Computed values

r²SCAN+rVV10 gives Be1 Ge1 K2 Te4 (I-42m) a net moment per formula unit of 0.00 μB.

PBE+U predicts that Gd3Rh9Sn3Si2 (P-62m) (remark: another spin order may be lower) has a net moment per formula unit of 21.23 μB.

HSE predicts that Ca1 N1 O2 Ta1 (Pnma) has a net moment per formula unit of 0.00 μB.

GGA-PBE predicts that B4 Fe1 Sc1 (Pbam) has a net moment per formula unit of 0.00 μB.

r²SCAN predicts that NaFe3F10 (I-42m) has a net moment per formula unit of 0.00 μB.

r²SCAN predicts that Ir1 Ni1 Pt2 Ru3 (Pnma) (remark: the magnetic order is undecided) has a net moment per formula unit of 1.38 μB.

r²SCAN+U predicts that CsLi2MnO4 (R3m) (remark: the magnetic order is undecided) has a net moment per formula unit of 0.00 μB.

r²SCAN gives As1 Ba1 Mn1 Pb1 (Imm2) a net moment per formula unit of 0.00 μB.

GGA-PBE gives B1 Ce1 Ir1 Pt1 (P3_212) a net moment per formula unit of 0.49 μB.

optB86b-vdW gives Bi4 Ca1 Te7 (P-3m1) a net moment per formula unit of 0.00 μB.

r²SCAN predicts that Cs2TlInF6 (Fm-3m) has a net moment per formula unit of 0.00 μB.

r²SCAN predicts that B6 Fe2 Th1 (Immm) has a net moment per formula unit of 3.39 μB.

r²SCAN predicts that F6 Hf1 Yb1 (Fm-3m) has a net moment per formula unit of 0.00 μB.

r²SCAN+rVV10 predicts that Al2 O4 Sr1 (P2_1) has a net moment per formula unit of 0.00 μB.

r²SCAN gives Bi2 In1 O5 (Pnma) a net moment per formula unit of 0.00 μB.

r²SCAN+U gives Cr1 F1 O4 S1 (C2/c) a net moment per formula unit of 0.00 μB.

HSE predicts that Co2 Mn1 Y2 (Immm) (remark: other calculations of this phase find no net moment) has a net moment per formula unit of 6.90 μB.

r²SCAN predicts that Tm3Pd4Ge4 (Immm) (remark: 4f moments left out) has a net moment per formula unit of 0.00 μB.

r²SCAN predicts that V6NiGa (Pm-3) has a net moment per formula unit of 2.84 μB.

r²SCAN predicts that Bi1 Cu3 Mg2 O6 (R-3c) has a net moment per formula unit of 0.00 μB.

r²SCAN gives CsCu2Au3 (P6/mmm) a net moment per formula unit of 0.00 μB.

r²SCAN+rVV10 gives sinhalite (MgAlBO4) a net moment per formula unit of 0.00 μB.

r²SCAN predicts that V2Sb2Ga2O9 (Pbam) has a net moment per formula unit of 0.00 μB.

r²SCAN+SOC gives Ga1 Pu1 (Pm-3m) (remark: another spin order may be lower) a net moment per formula unit of 5.27 μB.

r²SCAN gives Ni8Sn (I4/mmm) a net moment per formula unit of 4.20 μB.

r²SCAN+D4 predicts that Y2SiCl2 (R-3m) has a net moment per formula unit of 0.00 μB.

GGA-PBE predicts that Ba2 Mo3 Nb1 P4 (P4_2/mcm) has a net moment per formula unit of 0.00 μB.

r²SCAN predicts that Ca2 Ir1 O6 Rh1 (C2/m) has a net moment per formula unit of 2.0 μB.

r²SCAN predicts that Co2 Fe1 S4 (P4_122) has a net moment per formula unit of 2.02 μB.

r²SCAN predicts that Al2 Co3 Si1 (P-3m1) has a net moment per formula unit of 1.49 μB.

GGA-PBEsol gives Br6 Cs2 K1 Mo1 (Fm-3m) (remark: other calculations of this phase find no net moment) a net moment per formula unit of 3.0 μB.

r²SCAN+rVV10 gives Fe4Ni3 (P-1) a net moment per formula unit of 13.32 μB.